Computed values

## Hf3Ni gate on a-HfO2
r²SCAN results
remark: a learned potential made the glass; this method failed a lab check: effective work function on HfO₂
effective work function (EWF): 3.48 eV

## Y2MgCoC (P4/mmm, No. 123)
r²SCAN results
total magnetic moment per atom: 0.00 μ_B/atom

## NpNi2Ge2 (I4/mmm, No. 139)
r²SCAN results
per-atom electron population of the occupied Ge(4s) states: 1.3
normalized first moment of the occupied Ge 4s projected density of states about EF: -9.27 eV
per-atom electron population of the occupied Ge(4p) states: 2.9
normalized first moment of the occupied Ge 4p projected density of states about EF: -3.45 eV

## SrCaPt6Al4 (P6/mmm, No. 191)
HSE06 results
lowest Γ-point phonon frequency excluding acoustic modes (imaginary reported as negative): 37.31 cm^-1